Computed values

tetragonal ordered MgSn$_{0.5}$Ge$_{0.5}$P$_2$ in I-4, Mg$_{Sn}$ center, defect formation energy minimized over growth conditions; r2SCAN with HSE06 band edges; formation energy with Fermi level at valence band top (charge -1) 3.05 eV; formation energy with Fermi level at valence band top (charge -2) 3.79 eV
monoclinic Ac$_3$Si$_2$S$_8$I in C2/c, Mg$_{Ac}$ center, Wyckoff position 8f (0.2, 0.38, 0.68), at the chemical potential limit most favorable to the defect; r2SCAN+rVV10 with HSE06 band edges; formation energy with Fermi level at valence band top (charge +1) 1.03 eV; formation energy with Fermi level at valence band top (charge 0) 1.97 eV; formation energy with Fermi level at valence band top (charge -1) 3.04 eV
olivine-type Mg$_2$GeSe$_4$, Va$_{Ge}$ center, defect formation energy minimized over growth conditions; r2SCAN with HSE06 band edges (remark: further charges may be stable); formation energy with Fermi level at valence band top (charge +2) 0.01 eV; formation energy with Fermi level at valence band top (charge +1) 0.92 eV; formation energy with Fermi level at valence band top (charge 0) 2.20 eV; formation energy with Fermi level at valence band top (charge -1) 4.43 eV; formation energy with Fermi level at valence band top (charge -2) 6.12 eV; formation energy with Fermi level at valence band top (charge -3) 8.05 eV
orthorhombic SrIn$_2$Se$_4$ in Fddd, Se$_{i}$ center, defect formation energy minimized over growth conditions; r2SCAN+rVV10 with HSE06 band edges (remark: further charges may be stable); formation energy with Fermi level at valence band top (charge +2) -0.50 eV; formation energy with Fermi level at valence band top (charge +1) 0.28 eV; formation energy with Fermi level at valence band top (charge 0) 0.90 eV; formation energy with Fermi level at valence band top (charge -1) 2.76 eV; formation energy with Fermi level at valence band top (charge -2) 4.28 eV
tetragonal Ag$_2$HgSnS$_4$ in I-42m, Va$_{Sn}$ center, defect formation energy minimized over growth conditions; r2SCAN+rVV10 with HSE06 band edges (remark: further charges may be stable); formation energy with Fermi level at valence band top (charge +2) 1.00 eV; formation energy with Fermi level at valence band top (charge +1) 1.63 eV; formation energy with Fermi level at valence band top (charge 0) 2.17 eV; formation energy with Fermi level at valence band top (charge -1) 3.15 eV; formation energy with Fermi level at valence band top (charge -2) 4.24 eV
tetragonal ordered Ga$_{0.75}$Al$_{0.25}$P in I-42m, Si$_{Al}$ center, defect formation energy minimized over growth conditions; r2SCAN with HSE06 band edges; formation energy with Fermi level at valence band top (charge +1) -1.02 eV; formation energy with Fermi level at valence band top (charge 0) 1.22 eV; formation energy with Fermi level at valence band top (charge -1) 3.86 eV
trigonal BaBi$_2$O$_6$ in P-31m, H$_{i}$ center, in equilibrium with the competing phases the host would decompose into; r2SCAN with HSE06 band edges (remark: further charges may be stable); formation energy with Fermi level at valence band top (charge +1) -1.83 eV
GaAl2N3 in Cc, N vacancy, site 4a at 0.37 0.41 0.12, in the growth that favours it most; r2SCAN with HSE06 band edges; formation energy with Fermi level at valence band top (charge +3) -1.17 eV; formation energy with Fermi level at valence band top (charge +2) -0.63 eV; formation energy with Fermi level at valence band top (charge +1) 0.15 eV; formation energy with Fermi level at valence band top (charge 0) 3.74 eV; formation energy with Fermi level at valence band top (charge -1) 7.82 eV; formation energy with Fermi level at valence band top (charge -2) 12.76 eV
Sr3Ga3SbSi2O14 in P321, Li on Sr's site, in the growth that favours it most; r2SCAN with HSE06 band edges (remark: further charges may be stable); formation energy with Fermi level at valence band top (charge 0) 2.02 eV; formation energy with Fermi level at valence band top (charge -1) 3.96 eV
rhombohedral Li$_8$PbO$_6$ in R-3, H$_{i}$ center, defect formation energy minimized over growth conditions; r2SCAN with HSE06 band edges (remark: further charges may be stable); formation energy with Fermi level at valence band top (charge +1) -1.41 eV; formation energy with Fermi level at valence band top (charge -1) 5.53 eV
tetragonal Ba$_2$OTe in P4/nmm, Ba$_{i}$ center, defect formation energy minimized over growth conditions; r2SCAN+rVV10 with HSE06 band edges; formation energy with Fermi level at valence band top (charge 0) 2.89 eV; formation energy with Fermi level at valence band top (charge -1) 5.75 eV; formation energy with Fermi level at valence band top (charge -2) 8.97 eV
orthorhombic CdBe$_2$Se$_3$ in Fdd2, Li$_{Cd}$ center, defect formation energy minimized over growth conditions; r2SCAN with HSE06 band edges (remark: further charges may be stable); formation energy with Fermi level at valence band top (charge 0) 0.80 eV; formation energy with Fermi level at valence band top (charge -1) 1.12 eV
perovskite BaZrS3 in Pnma, F on S's site, site 4c at 0.5 0.25 0.56, in the growth that favours it most; r2SCAN+rVV10 with HSE06 band edges; formation energy with Fermi level at valence band top (charge +1) -1.38 eV; formation energy with Fermi level at valence band top (charge 0) 0.43 eV
BaSrO2 in R-3m, O vacancy, in the growth that favours it most; r2SCAN with HSE06 band edges (remark: further charges may be stable); formation energy with Fermi level at valence band top (charge +2) -5.33 eV; formation energy with Fermi level at valence band top (charge +1) -2.73 eV
AgBS2 in R3c, S vacancy, site 18b at 0.04 0.25 0.64, in the growth that favours it most; r2SCAN with HSE06 band edges; formation energy with Fermi level at valence band top (charge +2) 1.76 eV; formation energy with Fermi level at valence band top (charge +1) 2.22 eV; formation energy with Fermi level at valence band top (charge 0) 2.08 eV; formation energy with Fermi level at valence band top (charge -1) 4.55 eV; formation energy with Fermi level at valence band top (charge -2) 7.47 eV
monoclinic ordered Mg$_{0.5}$Hg$_{0.5}$Se in Cm, Va$_{Hg}$ center, Wyckoff 2a (0.75, 0, 0.24), at the chemical potential limit that most favors the defect; r2SCAN+rVV10 with HSE06 band edges; formation energy with Fermi level at valence band top (charge +4) 1.60 eV; formation energy with Fermi level at valence band top (charge +3) 1.18 eV; formation energy with Fermi level at valence band top (charge +2) 1.06 eV; formation energy with Fermi level at valence band top (charge +1) 2.14 eV; formation energy with Fermi level at valence band top (charge 0) 2.03 eV; formation energy with Fermi level at valence band top (charge -1) 2.33 eV
rhombohedral BS, P$_{S}$ center, defect formation energy minimized over growth conditions; r2SCAN+rVV10 with HSE06 band edges; formation energy with Fermi level at valence band top (charge +1) 2.18 eV; formation energy with Fermi level at valence band top (charge 0) 1.38 eV; formation energy with Fermi level at valence band top (charge -1) 2.29 eV
chalcopyrite Ga$_{0.5}$Al$_{0.5}$As, Ga$_{Al}$ center, defect formation energy minimized over growth conditions; r2SCAN with HSE06 band edges; formation energy with Fermi level at valence band top (charge 0) -0.01 eV
monoclinic Ag$_2$HgGeS$_4$ in Pc, Li$_{Hg}$ center, defect formation energy minimized over growth conditions; r2SCAN with HSE06 band edges (remark: further charges may be stable); formation energy with Fermi level at valence band top (charge -1) 0.83 eV
orthorhombic Ca$_2$Pb in Pnma, C$_{Pb}$ center, defect formation energy minimized over growth conditions; r2SCAN with HSE06 band edges; formation energy with Fermi level at valence band top (charge 0) 2.03 eV; formation energy with Fermi level at valence band top (charge -1) 2.63 eV; formation energy with Fermi level at valence band top (charge -2) 3.59 eV
orthorhombic Y$_2$ZnS$_4$ in Pnma, Va$_{Y}$ center, 4c site at fractional coordinates (0.23, 0.25, 0.49), growth optimized for forming this defect; r2SCAN with HSE06 band edges; formation energy with Fermi level at valence band top (charge +3) 1.49 eV; formation energy with Fermi level at valence band top (charge +1) 2.17 eV; formation energy with Fermi level at valence band top (charge 0) 3.68 eV; formation energy with Fermi level at valence band top (charge -1) 4.85 eV; formation energy with Fermi level at valence band top (charge -2) 5.74 eV; formation energy with Fermi level at valence band top (charge -3) 7.20 eV
Li2SrGeS4 in I-42m, Li on Ge's site, in the growth that favours it most; r2SCAN with HSE06 band edges; formation energy with Fermi level at valence band top (charge +3) 0.46 eV; formation energy with Fermi level at valence band top (charge +2) 0.86 eV; formation energy with Fermi level at valence band top (charge +1) 1.41 eV; formation energy with Fermi level at valence band top (charge 0) 2.78 eV; formation energy with Fermi level at valence band top (charge -1) 3.66 eV; formation energy with Fermi level at valence band top (charge -2) 6.11 eV
CaSnF6 in R-3, Sn on Ca's site, in the growth that favours it most; r2SCAN with HSE06 band edges (remark: further charges may be stable); formation energy with Fermi level at valence band top (charge +2) -8.61 eV; formation energy with Fermi level at valence band top (charge +1) -3.97 eV; formation energy with Fermi level at valence band top (charge 0) 0.26 eV
tetragonal TiSnO$_4$ in I4$_1$md, Ti$_{i}$ center, defect formation energy minimized over growth conditions; r2SCAN with HSE06 band edges (remark: further charges may be stable); formation energy with Fermi level at valence band top (charge +4) -8.37 eV; formation energy with Fermi level at valence band top (charge +3) -5.54 eV
Sr2MgMoO6 in I4/m, Mn on Mg's site, in the growth that favours it most; r2SCAN with HSE06 band edges; formation energy with Fermi level at valence band top (charge +5) -8.08 eV; formation energy with Fermi level at valence band top (charge +4) -7.60 eV; formation energy with Fermi level at valence band top (charge +3) -6.82 eV; formation energy with Fermi level at valence band top (charge +2) -5.94 eV; formation energy with Fermi level at valence band top (charge +1) -3.02 eV; formation energy with Fermi level at valence band top (charge 0) -0.03 eV